DFT results

| crystal | space group | method | result |
|---|---|---|---|
| LiIn2CrBr6 | P21/c | r2SCAN+U+rVV10 | field gradient Vzz (Li) 0.027 ×10²¹ V/m²; field gradient's asymmetry (Li) 0.21; quadrupole coupling size (Li) 0.026 MHz; highest NQR line (Li) 0.013 MHz; field gradient Vzz (In) 1.87 ×10²¹ V/m²; field gradient's asymmetry (In) 0.65 |
| Ba6UO8 | Fm-3m | r2SCAN+U | field gradient Vzz (Ba) 14.2 ×10²¹ V/m²; field gradient's asymmetry (Ba) 0.55; quadrupole coupling size (Ba) 81.0 MHz; highest NQR line (Ba) 42.5 MHz; field gradient Vzz (U) 0.00 ×10²¹ V/m² |
| Ca2ScAlSe5 | Cmc21 | r²SCAN | field gradient Vzz (Sc) 0.53 ×10²¹ V/m²; field gradient's asymmetry (Sc) 0.70; quadrupole coupling size (Sc) 2.80 MHz; highest NQR line (Sc) 0.568 MHz; field gradient Vzz (Al) -1.47 ×10²¹ V/m²; field gradient's asymmetry (Al) 0.66 |
| Ge2ON2 | Cmc21 | r²SCAN | field gradient Vzz (Ge) -1.96 ×10²¹ V/m²; field gradient's asymmetry (Ge) 0.92; quadrupole coupling size (Ge) 9.28 MHz; highest NQR line (Ge) 1.44 MHz; field gradient Vzz (O) 12.1 ×10²¹ V/m²; field gradient's asymmetry (O) 0.38 |
| K3LuGe2O7 | P63/mmc | r²SCAN | field gradient Vzz (Lu) -4.47 ×10²¹ V/m²; field gradient's asymmetry (Lu) 0.00; quadrupole coupling size (Lu) 377 MHz; highest NQR line (Lu) 80.8 MHz; field gradient Vzz (Ge) 7.24 ×10²¹ V/m²; field gradient's asymmetry (Ge) 0.00 |
| CuPu3S6 | Cmc21 | r²SCAN | field gradient Vzz (Cu) -1.24 ×10²¹ V/m²; field gradient's asymmetry (Cu) 0.16; quadrupole coupling size (Cu) 6.60 MHz; highest NQR line (Cu) 3.32 MHz |
| Sr6Bi2ON | Fm-3m | r2SCAN+rVV10 | field gradient Vzz (Sr) -13.8 ×10²¹ V/m²; field gradient's asymmetry (Sr) 0.00; quadrupole coupling size (Sr) 102 MHz; highest NQR line (Sr) 16.9 MHz; field gradient Vzz (Bi) 0.00 ×10²¹ V/m²; field gradient Vzz (O) 0.00 ×10²¹ V/m² |
| CeCu2NpO2S2 | P4mm | r²SCAN | field gradient Vzz (Cu) 0.67 ×10²¹ V/m²; field gradient's asymmetry (Cu) 0.35; quadrupole coupling size (Cu) 3.56 MHz; highest NQR line (Cu) 1.82 MHz; field gradient Vzz (O) 0.85 ×10²¹ V/m²; field gradient's asymmetry (O) 0.46 |
| rhombohedral LaGaO3 | R-3c | r²SCAN | field gradient Vzz (La) 8.48 ×10²¹ V/m²; field gradient's asymmetry (La) 0.00; quadrupole coupling size (La) 42.3 MHz; highest NQR line (La) 9.06 MHz; field gradient Vzz (Ga) 0.67 ×10²¹ V/m²; field gradient's asymmetry (Ga) 0.00 |
| Sr2Sc4As3O2 | I4/mmm | r²SCAN | field gradient Vzz (Sr) -0.94 ×10²¹ V/m²; field gradient's asymmetry (Sr) 0.00; quadrupole coupling size (Sr) 6.92 MHz; highest NQR line (Sr) 1.15 MHz; field gradient Vzz (Sc) -4.48 ×10²¹ V/m²; field gradient's asymmetry (Sc) 0.68 |
| Fe2CoB2 | Immm | r²SCAN | field gradient Vzz (B) 0.43 ×10²¹ V/m²; field gradient's asymmetry (B) 0.39; quadrupole coupling size (B) 0.426 MHz; highest NQR line (B) 0.218 MHz |
| IrPd2Zn5 | I4/mmm | r²SCAN | field gradient Vzz (Pd) 7.97 ×10²¹ V/m²; field gradient's asymmetry (Pd) 0.00; quadrupole coupling size (Pd) 127 MHz; highest NQR line (Pd) 38.2 MHz |
| Y12Fe3In2 | I4/mmm | r²SCAN | field gradient Vzz (In) -11.8 ×10²¹ V/m²; field gradient's asymmetry (In) 0.04; quadrupole coupling size (In) 220 MHz; highest NQR line (In) 36.6 MHz |
| SrZnMn(PO4)2 | P-1 | r2SCAN+U | field gradient Vzz (Sr) -8.24 ×10²¹ V/m²; field gradient's asymmetry (Sr) 0.53; quadrupole coupling size (Sr) 60.8 MHz; highest NQR line (Sr) 9.89 MHz; field gradient Vzz (Zn) -5.24 ×10²¹ V/m²; field gradient's asymmetry (Zn) 0.11 |
| Sr2PtSn | P21/m | r²SCAN | field gradient Vzz (Sn) 6.75 ×10²¹ V/m²; field gradient's asymmetry (Sn) 0.14 |
| MnZrS3 | P21/m | r²SCAN | field gradient Vzz (Mn) -1.66 ×10²¹ V/m²; field gradient's asymmetry (Mn) 0.44; quadrupole coupling size (Mn) 13.3 MHz; highest NQR line (Mn) 3.84 MHz; field gradient Vzz (Zr) 5.15 ×10²¹ V/m²; field gradient's asymmetry (Zr) 0.54 |
| KLuGe2O6 | C2/c | r²SCAN | field gradient Vzz (K) 1.84 ×10²¹ V/m²; field gradient's asymmetry (K) 0.02; quadrupole coupling size (K) 2.68 MHz; highest NQR line (K) 1.34 MHz; field gradient Vzz (Lu) 12.6 ×10²¹ V/m²; field gradient's asymmetry (Lu) 0.33 |
| C16H20O2P2 | P21/c | r2SCAN+rVV10 | field gradient Vzz (P) -9.28 ×10²¹ V/m²; field gradient's asymmetry (P) 0.52; field gradient Vzz (O) 14.3 ×10²¹ V/m²; field gradient's asymmetry (O) 0.27; quadrupole coupling size (O) 8.88 MHz; highest NQR line (O) 2.63 MHz |
| Ag2BiAsS4 | Imma | r²SCAN | field gradient Vzz (Bi) -3.53 ×10²¹ V/m²; field gradient's asymmetry (Bi) 0.26; quadrupole coupling size (Bi) 36.0 MHz; highest NQR line (Bi) 5.97 MHz; field gradient Vzz (As) 0.159 ×10²¹ V/m²; field gradient's asymmetry (As) 0.56 |
| Ca(OH)Br | P63mc | r²SCAN | field gradient Vzz (Br) 6.96 ×10²¹ V/m²; field gradient's asymmetry (Br) 0.00; quadrupole coupling size (Br) 52.0 MHz; highest NQR line (Br) 26.0 MHz |
| TlMgVCl6 | C2/c | r2SCAN+U+rVV10 | field gradient Vzz (Tl) -5.99 ×10²¹ V/m²; field gradient's asymmetry (Tl) 0.20; field gradient Vzz (Mg) 0.199 ×10²¹ V/m²; field gradient's asymmetry (Mg) 0.58; quadrupole coupling size (Mg) 0.957 MHz; highest NQR line (Mg) 0.271 MHz |
| RbScI4 | C2/c | r2SCAN+rVV10 | field gradient Vzz (Rb) -2.97 ×10²¹ V/m²; field gradient's asymmetry (Rb) 0.94; quadrupole coupling size (Rb) 9.59 MHz; highest NQR line (Rb) 5.46 MHz; field gradient Vzz (Sc) 1.16 ×10²¹ V/m²; field gradient's asymmetry (Sc) 0.29 |
| Mg2ZnAl3 | Cm | r²SCAN | field gradient Vzz (Zn) -2.34 ×10²¹ V/m²; field gradient's asymmetry (Zn) 0.15; quadrupole coupling size (Zn) 6.91 MHz; highest NQR line (Zn) 2.06 MHz |
| Ba2AuGa4Ge3 | P-4m2 | r²SCAN | field gradient Vzz (Ba) -2.80 ×10²¹ V/m²; field gradient's asymmetry (Ba) 0.50; quadrupole coupling size (Ba) 16.0 MHz; highest NQR line (Ba) 8.31 MHz |